La2PdO4 [P4/ncc, no. 130], evaluated at temperature T = 600 K; r2SCAN meta-GGA; frequency below which heat is carried in 100 nm grains (50%) 58 cm-1; frequency below which heat is carried in 100 nm grains (90%) 173 cm-1
Cs2SnS3 [C2/m, no. 12], evaluated at temperature T = 300 K; r²SCAN+rVV10; frequency below which heat is carried in 100 nm grains (50%) 26 cm-1; frequency below which heat is carried in 100 nm grains (90%) 76 cm-1
SrCaZnSbP [Cmc21], at 600 K; r²SCAN+rVV10; frequency below which heat is carried in 100 nm grains (50%) 47 cm-1; frequency below which heat is carried in 100 nm grains (90%) 148 cm-1
open-framework Si (Si24), evaluated at temperature T = 600 K; r2SCAN meta-GGA; frequency below which heat is carried in 100 nm grains (50%) 137 cm-1; frequency below which heat is carried in 100 nm grains (90%) 270 cm-1
Ba3Al(BO3)3 [R-3], at 300 K; r2SCAN meta-GGA; frequency below which heat is carried in 100 nm grains (50%) 54 cm-1; frequency below which heat is carried in 100 nm grains (90%) 196 cm-1
ZnInAlTe2Se2 [P1, no. 1], evaluated at temperature T = 600 K; r²SCAN+rVV10; frequency below which heat is carried in 100 nm grains (50%) 39 cm-1; frequency below which heat is carried in 100 nm grains (90%) 73 cm-1
Hf3O3N2 [Cmcm], at 300 K; r2SCAN meta-GGA; frequency below which heat is carried in 100 nm grains (50%) 88 cm-1; frequency below which heat is carried in 100 nm grains (90%) 221 cm-1
AgPtF6 [P-1, no. 2], evaluated at temperature T = 300 K; r2SCAN meta-GGA; frequency below which heat is carried in 100 nm grains (50%) 42 cm-1; frequency below which heat is carried in 100 nm grains (90%) 103 cm-1
BaMnAsO6 [P312], at 600 K; r²SCAN+U; frequency below which heat is carried in 100 nm grains (50%) 66 cm-1; frequency below which heat is carried in 100 nm grains (90%) 192 cm-1
BaMnAsF [P4/nmm, no. 129], evaluated at temperature T = 600 K; r2SCAN meta-GGA; frequency below which heat is carried in 100 nm grains (50%) 61 cm-1; frequency below which heat is carried in 100 nm grains (90%) 146 cm-1
SmBS3 [Pna21, no. 33], evaluated at temperature T = 600 K; r2SCAN meta-GGA; frequency below which heat is carried in 100 nm grains (50%) 41 cm-1; frequency below which heat is carried in 100 nm grains (90%) 101 cm-1
AlPSeS3 [P1], at 600 K; r2SCAN meta-GGA; frequency below which heat is carried in 100 nm grains (50%) 58 cm-1; frequency below which heat is carried in 100 nm grains (90%) 170 cm-1
BaSrAgSb [F-43m, no. 216], evaluated at temperature T = 300 K; r²SCAN+rVV10; frequency below which heat is carried in 100 nm grains (50%) 55 cm-1; frequency below which heat is carried in 100 nm grains (90%) 96 cm-1
SmEr3S6 [P21/m, no. 11], evaluated at temperature T = 600 K; r2SCAN meta-GGA; frequency below which heat is carried in 100 nm grains (50%) 53 cm-1; frequency below which heat is carried in 100 nm grains (90%) 110 cm-1
SrUP2S8 [P42/mbc], at 300 K; r²SCAN+rVV10; frequency below which heat is carried in 100 nm grains (50%) 33 cm-1; frequency below which heat is carried in 100 nm grains (90%) 85 cm-1
Cd2Sn2Sb3P [C2, no. 5], evaluated at temperature T = 300 K; r²SCAN+rVV10; frequency below which heat is carried in 100 nm grains (50%) 40 cm-1; frequency below which heat is carried in 100 nm grains (90%) 90 cm-1
Gd4Zr3O12 [P-1, no. 2], evaluated at temperature T = 600 K; r2SCAN meta-GGA; frequency below which heat is carried in 100 nm grains (50%) 52 cm-1; frequency below which heat is carried in 100 nm grains (90%) 217 cm-1
TeO2 [C2/c, no. 15], evaluated at temperature T = 300 K; r²SCAN+rVV10; frequency below which heat is carried in 100 nm grains (50%) 66 cm-1; frequency below which heat is carried in 100 nm grains (90%) 332 cm-1
Mn5SnO12 [C2/m], at 600 K; r²SCAN+U+rVV10; frequency below which heat is carried in 100 nm grains (50%) 169 cm-1; frequency below which heat is carried in 100 nm grains (90%) 334 cm-1
SrNiP2O7 [P21/c, no. 14], evaluated at temperature T = 300 K; r²SCAN+U; frequency below which heat is carried in 100 nm grains (50%) 63 cm-1; frequency below which heat is carried in 100 nm grains (90%) 170 cm-1
AgCdAlTe3 [Cm, no. 8], evaluated at temperature T = 300 K; r²SCAN+rVV10; frequency below which heat is carried in 100 nm grains (50%) 34 cm-1; frequency below which heat is carried in 100 nm grains (90%) 99 cm-1
CsW3Br3Cl4 [P-31c, no. 163], evaluated at temperature T = 300 K; r²SCAN+U+rVV10; frequency below which heat is carried in 100 nm grains (50%) 16 cm-1; frequency below which heat is carried in 100 nm grains (90%) 36 cm-1
Ba2MnNbO6 [C2/c], at 600 K; r²SCAN+U; frequency below which heat is carried in 100 nm grains (50%) 69 cm-1; frequency below which heat is carried in 100 nm grains (90%) 260 cm-1
Zr3Ni4Sb2As2 [I-42m, no. 121], evaluated at temperature T = 300 K; r2SCAN meta-GGA; frequency below which heat is carried in 100 nm grains (50%) 77 cm-1; frequency below which heat is carried in 100 nm grains (90%) 175 cm-1
MnScInS4 [Imma, no. 74], evaluated at temperature T = 600 K; r2SCAN meta-GGA; frequency below which heat is carried in 100 nm grains (50%) 50 cm-1; frequency below which heat is carried in 100 nm grains (90%) 146 cm-1
InAlCr2O6 [R3, no. 146], evaluated at temperature T = 300 K; r²SCAN+U; frequency below which heat is carried in 100 nm grains (50%) 107 cm-1; frequency below which heat is carried in 100 nm grains (90%) 302 cm-1
Cu2InGaSe4 [I-4, no. 82], evaluated at temperature T = 300 K; r2SCAN meta-GGA; frequency below which heat is carried in 100 nm grains (50%) 43 cm-1; frequency below which heat is carried in 100 nm grains (90%) 91 cm-1
Eu2BN2Br [R-3m, no. 166], evaluated at temperature T = 600 K; r2SCAN meta-GGA; frequency below which heat is carried in 100 nm grains (50%) 59 cm-1; frequency below which heat is carried in 100 nm grains (90%) 94 cm-1
tavorite-type V(PO4)F, evaluated at temperature T = 600 K; r²SCAN+U; frequency below which heat is carried in 100 nm grains (50%) 99 cm-1; frequency below which heat is carried in 100 nm grains (90%) 391 cm-1
Ni2PdF6 [P-31m, no. 162], evaluated at temperature T = 300 K; r²SCAN+U; frequency below which heat is carried in 100 nm grains (50%) 82 cm-1; frequency below which heat is carried in 100 nm grains (90%) 178 cm-1
AgGaAl4S8 [P-42m], at 600 K; r2SCAN meta-GGA; frequency below which heat is carried in 100 nm grains (50%) 104 cm-1; frequency below which heat is carried in 100 nm grains (90%) 319 cm-1
AgPdF6 [P-1, no. 2], evaluated at temperature T = 300 K; r2SCAN meta-GGA; frequency below which heat is carried in 100 nm grains (50%) 55 cm-1; frequency below which heat is carried in 100 nm grains (90%) 189 cm-1